DFT (r2SCAN) run on IrSiSe (P21/c), (010) surface, ending in Si over Se, from the bulk band edges finished: conduction band minimum below the vacuum level = 4.63 eV
DFT (r2SCAN) run on MgCu7 (Fm-3m) finished: real part of the dielectric constant at a wavelength of 633 nm = -12, imaginary part of the dielectric function at 633 nm = 6.0
DFT (r2SCAN) run on LiZnGaAs2 (P-4m2) finished: formation enthalpy = -0.48 eV per atom
r2SCAN+rVV10 with HSE06 band edges run on rhombohedral NaYS2(10-14)/monoclinic Ga2Se3(010) heterojunction finished: valence band offset of NaYS2 with respect to Ga2Se3 = -1.13 eV, conduction band offset of NaYS2 with respect to Ga2Se3 = -0.00592 eV
DFT (r2SCAN) run on CaMnOS (Pnma) finished: CBM effective mass = 1.50 m0
r2SCAN+rVV10 shifted to the HSE06 gap run on Na2Y2HfSe6 (C2/m) finished: static index of refraction (electronic only) = 2.47, optical dielectric constant = 6.10, RI at 589 nm = 2.69, birefringence in the long-wavelength limit = 0.209, double refraction for 589 nm light = 0.306, optical absorption edge at 1 μm⁻¹ (direct transitions only) = 3.09 eV
DFT (r2SCAN) run on ordered Sr0.75Ca0.25O (Cmmm) finished: rms displacement u_rms of O along [100] at T = 298 K = 0.086 angstrom, RMS atomic displacement (O, b axis, 298 K) = 0.087 angstrom, rms thermal displacement of O atoms parallel to c at 298 K = 0.087 angstrom
r2SCAN+SOC run on Mg6Bi2PN (Fm-3m), electrons (remark: The undoped crystal's own electrons and holes change the coefficient by 10 μV/K or more up to 10¹⁸ per cm³ at 900 K, and the second set's often at heavier doping and lower temperature too. Those values hang on the gap, and on giving electrons and holes the same relaxation time. r2SCAN usually makes a gap too narrow. HSE06 gives these bands a gap of 0.61 eV) finished: Seebeck coefficient S at T = 300 K and doping concentration 1e+18 cm⁻³ = -330 μV/K, Seebeck coefficient S at T = 300 K and doping concentration 1e+19 cm⁻³ = -206 μV/K, Seebeck coefficient S at T = 300 K and doping concentration 1e+20 cm⁻³ = -79 μV/K
DFT (r2SCAN) run on BaPtAl2 (R-3m) finished: Ba 5d PDOS at E_F (states/eV/Ba atom) = 0.83, Pt 5d PDOS at E_F (states/eV/Pt atom) = 0.20, Al 3p PDOS at E_F (states/eV/Al atom) = 0.44
DFT (r2SCAN) run on zinc-blende InP, migration of the He interstitial, net charge 0 finished: migration barrier for 3D diffusion = 0.55 eV
r2SCAN+SOC run on Ba2Si3O8 (P21), conduction electrons finished: peak thermoelectric power factor per relaxation time at 300 K = 2.9 ×10¹⁰ W/(m K² s), peak thermoelectric power factor per relaxation time at 600 K = 7.9 ×10¹⁰ W/(m K² s), peak thermoelectric power factor per relaxation time at 900 K = 12 ×10¹⁰ W/(m K² s)
DFT (r2SCAN) run on orthorhombic perovskite CaTiO3 finished: electron-phonon contribution to the band gap temperature coefficient at 300 K (fixed lattice) = -0.08 meV/K, electron-phonon zero-point renormalization of the band gap (fixed lattice) = -400 meV, electron-phonon renormalization of the band gap at 300 K (fixed lattice) = -385 meV
r2SCAN with HSE06 band edges run on Sm(IO3)3 (P21/c), Mg on Sm's site (remark: further charges may be stable) finished: spectral width of the emission at T = 300 K (e⁻ capture, initial q = 0) = 0.69 eV
r2SCAN+U run on SrMn2(PO4)2 (P-1) finished: 44 component of the elastic stiffness tensor in Voigt notation = 33.9 GPa, 55 component of the elastic stiffness tensor in Voigt notation = 31.1 GPa, 66 component of the elastic stiffness tensor in Voigt notation = 34.4 GPa, 14 component of the elastic stiffness tensor in Voigt notation = -3.1 GPa, 15 component of the elastic stiffness tensor in Voigt notation = -3.6 GPa, 16 component of the elastic stiffness tensor in Voigt notation = -1.1 GPa
r2SCAN+rVV10 run on In2SeS (R3m) finished: effective mass of conduction electrons within the a–b plane = 0.28 m0, electron mass parallel to the c-axis = 0.30 m0
DFT (r2SCAN) run on K2BiF5 (Pnma) finished: rms displacement u_rms of K along [100] at T = 298 K = 0.144 angstrom, RMS atomic displacement (K, b axis, 298 K) = 0.140 angstrom, rms thermal displacement of K atoms parallel to c at 298 K = 0.144 angstrom, rms displacement u_rms of Bi along [100] at T = 298 K = 0.118 angstrom, RMS atomic displacement (Bi, b axis, 298 K) = 0.091 angstrom, rms thermal displacement of Bi atoms parallel to c at 298 K = 0.113 angstrom
r2SCAN+rVV10 shifted to the HSE06 gap run on Sr2SbH (P4/nmm) finished: calculated excess of the optical onset over the energy gap = 0.32 eV, optical absorption edge at 10 μm⁻¹ (direct transitions only) = 2.58 eV, direct absorption coefficient at 589 nm = 4.3 per μm, ideal PCE at 0.5 μm absorber thickness (direct transitions only) = 21.0 %
DFT (r2SCAN) run on Zr6Ga3C2N (C2/m) finished: cell volume per atom = 16.6 Å3/atom
r2SCAN+rVV10 run on film of monoclinic CuAl(11-2) on tetragonal Sn(110) finished: work of interfacial separation = 2.06 J/m², minimum atom–atom distance between film and substrate = 2.60 angstrom
SevenNet-0 (machine-learned potential) run on BaTiRuO6 (P-31c) finished: formation enthalpy = -2.14 eV per atom
r2SCAN+U shifted to the HSE06 gap run on BaLaCuCoO5 (P4mm) finished: calculated excess of the optical onset over the energy gap = 0.33 eV, optical absorption edge at 10 μm⁻¹ (direct transitions only) = 2.88 eV, direct absorption coefficient at 589 nm = 0.00 per μm, ideal PCE at 0.5 μm absorber thickness (direct transitions only) = 6.8 %
DFT (r2SCAN) run on Sc2HfRh3Si3 (Amm2) finished: imaginary part of the interband dielectric function at 3 eV = 19, imaginary part of the interband dielectric function at 5 eV = 8.6
PBEsol+D3(BJ) run on SiP (R-3m), at 4.5 GPa finished: lowest zone-centre optic mode frequency (negative when imaginary) = 97.52 cm^-1
DFT (r2SCAN) run on YAu2 (I4/mmm) finished: phonon-limited basal-plane resistivity at 300 K = 12.39 μΩ-cm, ρ_ph(300 K) along c = 9.096 μΩ-cm, e-ph coupling constant = 0.222, mean free path l_e of conduction electrons at 300 K = 15.21 nm